Calculated properties

Mg2Sc6O in Fm-3m, cubic by PBEsol -> atomic volume 20.3 Å^3/atom
Fr2LiAcCl6 in Fm-3m, cubic by r2SCAN+rVV10 -> distance between the nearest lithium and chlorine atoms 2.56 Å, distance between the nearest actinium and chlorine atoms 2.85 Å, distance between the nearest francium and chlorine atoms 3.83 Å
AgGeTeS in Cm, monoclinic by r2SCAN+rVV10 -> hyperbolic bandwidth 0.70 eV, mean imaginary dielectric constant ε₂ due to interband transitions at wavelengths of 800 to 2500 nm 6.2
LaAgO2 in R-3m, rhombohedral by r²SCAN -> Vzz(Ag) -22.0 ×10²¹ V/m², EFG asymmetry parameter η at the Ag site 0.00, Vzz(La) 24.8 ×10²¹ V/m², EFG asymmetry parameter η at the La site 0.00, La NQCC (absolute value) 123 MHz, position of the highest-frequency peak in the lanthanum NQR spectrum 26.4 MHz
Na2AuCl in Fm-3m, cubic by HSEsol (remark: without LO-TO splitting) -> highest optical phonon frequency at Γ 146 cm^-1
Sc2(SeO3)3 (scandium(III) selenite) in P63/m, hexagonal, carbon-for-oxygen substitution, most favourable growth environment for this defect, position 12i, (x, y, z) = (0.17, 0.75, 0.58) by r2SCAN with HSE06 band edges (remark: further charges may be stable) -> formation energy in the +3 charge state with the Fermi level at the valence band maximum -0.36 eV, formation energy in the +2 charge state with the Fermi level at the valence band maximum 0.88 eV, formation energy in the +1 charge state with the Fermi level at the valence band maximum 2.97 eV, formation energy in the 0 charge state with the Fermi level at the valence band maximum 5.83 eV, formation energy in the -1 charge state with the Fermi level at the valence band maximum 9.57 eV, formation energy in the -2 charge state with the Fermi level at the valence band maximum 13.37 eV
TiWAl6 in C2/m, monoclinic by r²SCAN -> ΔEf -0.33 eV per atom
Y3BiS6 in P21/m, monoclinic by r2SCAN+rVV10 -> highest principal lattice thermal conductivity (LTC) at 300 K from an r2SCAN phonon BTE calculation 1.90 W/m·K
Er3Co11B4 in P6/mmm, hexagonal by r²SCAN -> ΔEf -0.32 eV per atom
AlSbO4 (aluminium antimonate) in I41md, tetragonal by HSE06 -> theoretical E_gap 3.52 eV
Na2Ca2NpO6 in C2/m, monoclinic by r²SCAN -> ΔEf -2.86 eV per atom
WMoSi2 in P4mm, neutral W-on-Si antisite (next to 2 Mo, 8 Si and 4 W), 32-atom cell by r²SCAN -> mean outward relaxation of the nearest neighbours around the defect 0.031 Å, maximum host-atom displacement Δr_max 0.059 Å
SrB2O4 in Cccm by r²SCAN -> theoretical E_gap 5.59 eV
La2Ni2Ag3 in C2/m, monoclinic by r²SCAN -> real part of the dielectric constant at a wavelength of 633 nm -1.4, imaginary dielectric function ε2(633 nm) 21
TiNbWZn in P4mm by r²SCAN -> compression modulus 167 GPa
Ba2NiN2 in I4/mmm, tetragonal by PBEsol+SOC -> maximum spin magnetic moment on a single atom 0.912 μ_B, highest atom-resolved orbital moment mL in absolute value 0.017 μ_B